Nb$_{7}$Mo in P4/mmm, #123 / optB88-vdW / DOS within ~0.2 eV of E$_{F}$: 1.346 states/eV per atom